Computed values

Mg₃V₂O₈ (Cmce) by AMSET without the carriers' screening of phonons (r2SCAN's bands fitted to HSE06's, with spin-orbit coupling) -> fraction of electron scattering due to polar phonons in the pure crystal at 900 K 99 %, AMSET n-type PF_best/PF_worst at 900 K and the optimal doping for the best axis 3.5, n-type PF_max at 900 K (AMSET, best axis) 1.0 μW/(cm K²), electrical conductivity σ calculated with AMSET for 10¹⁹ cm⁻³ electron doping at 900 K 0.00 S/cm, AMSET-calculated mobility at 900 K for an electron concentration of 10¹⁹ cm⁻³ 0.0 cm² V⁻¹ s⁻¹